Calculated properties

sodium niobate in Pmc2_1, No. 26
functional: r2SCAN
largest coupling of a longitudinal thickness vibration: 43.0 %
largest longitudinal piezoelectric strain coefficient: 72.1 pC/N
largest longitudinal piezoelectric stress coefficient: 6.17 C/m²
largest transverse coefficient e31,f of a clamped film: 5.53 C/m²
largest longitudinal piezoelectric voltage coefficient: 84.7 mV m/N
largest harvesting figure e31,f²/ε: 39.8 GPa

AgGa5Te8 in P-42m, No. 111
functional: PBEsol
energy of formation: -0.3 eV per atom

Ba4GeP in P4/mmm, No. 123
functional: r2SCAN
shear modulus: 12.2 GPa
Young's modulus: 31.8 GPa
Poisson ratio: 0.30
density: 4.48 g/cm³
hydrostatic bulk modulus: 27.0 GPa
universal anisotropy index: 1.9

hexagonal cadmium selenide
functional: r2SCAN
calculated band gap: 1.1 eV
lab value: band gap = 1.74 eV (300 K)

CaPdP2O7 in Imma, No. 74
functional: r2SCAN
electronic permittivity: 3.35
ionic permittivity: 6.50
refractive index: 1.83
birefringence: 0.083
reflectance below the gap: 0.086
electronic polarisability: 14.5 Å³ per formula unit

TiVPt2 in P4/mmm, No. 123
functional: r2SCAN
volume: 15 Å³ per atom

In2GaSnSe6 in C2/c, No. 15
functional: r2SCAN+rVV10
quadrupole coupling size (Ga): 16.6 MHz
highest NQR line (Ga): 9.53 MHz
field gradient Vzz (Sn): -3.84 ×10²¹ V/m²
field gradient's asymmetry (Sn): 0.44

Ag2SiSe3 in P21/c, Al on Si's site, in the growth that favours it most
functional: r2SCAN with HSE06 band edges
formation energy with Fermi level at valence band top (charge 0): 0.84 eV
formation energy with Fermi level at valence band top (charge -1): 0.97 eV